DFT results

crystal & space group & theory & result \\
\hline
orthorhombic Al$_{4}$As$_{3}$P & Amm2 & GFN1-xTB (tight binding) & volume of the conventional unit cell 344.6 Å³; number of atoms in the cell 16 \\
triclinic CaHN$_{2}$Sr & P$\bar{1}$ & PET-OMat-S (machine-learned potential) & volume of the unit cell (10 atoms) 165.5 Å³ \\